Computed values

We ran DFT (r2SCAN) on RuPd5 in P-62m (uniaxial strain ∥ [11-20]: +3%) and found that its mean transverse strain ε_trans is -1.018 %. We ran hybrid DFT (HSE06) on Ba9Ge4O in I4/m (uniaxial strain ∥ [001]: +0.5%) and found that its mean transverse strain ε_trans is -0.189 %. When InAl4AsSb4 in R3m (uniaxial strain ∥ [11-20]: -1.5%) is calculated with DFT (r2SCAN), the mean transverse strain ε_trans is 0.366 %. We ran DFT (r2SCAN) on MgSnP2 in I-42d (+1.2% uniaxial strain along [110]) and found that its mean transverse strain ε_trans is -0.364 %. When GaAl2PAs2 in I-4m2 (uniaxial strain ∥ [001]: +1%) is calculated with DFT (r2SCAN), the mean transverse strain ε_trans is -0.310 %. When CdGeP2 chalcopyrite (uniaxial strain ∥ [001]: -0.5%) is calculated with hybrid DFT (HSE06), the mean transverse strain ε_trans is 0.174 %. When Pt2Cu3Ga2 in R3m (uniaxial strain ∥ [0001]: +1.5%) is calculated with DFT (r2SCAN), the mean transverse strain ε_trans is -0.481 %. When Ti8AgPdZn2 in I4/mmm (uniaxial strain ∥ [001]: +1%) is calculated with DFT (r2SCAN), the mean transverse strain ε_trans is -0.413 %.